When monoclinic Li₅Ni₃O₈ (P2/m) is calculated with r2SCAN, the cell volume is 251.8 Å³ and the number of atoms in the cell is 32.
When hexagonal Hg₂NCl (P6₃/mmc) is calculated with PET-MAD-S 1.6 (machine-learned potential), the volume of the unit cell (16 atoms) is 423.5 Å³.
When BaHfS3 (I4/mcm) is calculated with PBEsol, the volume of the conventional unit cell is 478.1 Å³ and the number of formula units Z is 4.
We ran PET-MAD-S 1.6 (machine-learned potential) on triclinic WMo₂ (P1̄) and found that its unit cell volume is 95.26 Å³ and its number of formula units Z is 2.
We ran PBEsol on orthorhombic LaCoSi₂ (Cmcm) and found that its cell volume V (Z = 4) is 278.7 Å³.
We ran r2SCAN+U on β-NaVO₃ (Pnma) and found that its volume of the unit cell is 287.6 Å³ and its number of formula units Z is 4.
When monoclinic Ta₂HfVC₃ (Cm) is calculated with PET-OMat-S (machine-learned potential), the volume of the conventional unit cell is 174.0 Å³, the number of atoms in the cell is 14 and the volume per atom is 12.43 Å³.
When triclinic Mg₃O₂(SeO₃) (P1̄) is calculated with r2SCAN+rVV10, the cell volume V is 189.4 Å³, the number of atoms in the cell is 18 and the volume per atom is 10.52 Å³.
We ran r2SCAN on rhombohedral CdAlSbSe (R3m) and found that its volume of the conventional unit cell (hexagonal axes) is 348.7 Å³ and its number of atoms in the cell is 12.
When orthorhombic ScSn₂NbO₆ (Amm2) is calculated with PET-OMAD-S (machine-learned potential), the unit cell volume (Z = 2) is 274.4 Å³ and the volume per atom is 13.72 Å³.
We ran r2SCAN+SOC on hexagonal VIr₃ (P6₃/mmc) and found that its cell volume V is 110.2 Å³, its number of atoms in the cell is 8 and its volume per atom is 13.77 Å³.
When cubic NaBF₄ (F4̄3m) is calculated with PBE, the cell volume V (24 atoms) is 392.2 Å³.
We ran PBEsol on cubic BaSrSn (F4̄3m) and found that its unit-cell volume is 535.1 Å³, its number of atoms in the cell is 12 and its volume per atom is 44.59 Å³.
When orthorhombic CoSi₂ (Cmce) is calculated with r2SCAN, the unit cell volume (Z = 8) is 293.3 Å³ and the volume per atom is 12.22 Å³.
We ran optPBE-vdW on rhombohedral Sc₄RuPd₂Zn (R3̄m) and found that its unit-cell volume (hexagonal axes) is 431.2 Å³ and its number of formula units Z is 3.
When tetragonal Rb₂O₈IBr (I4̄m2) is calculated with PBEsol, the unit cell volume is 460.5 Å³ and the number of formula units Z is 2.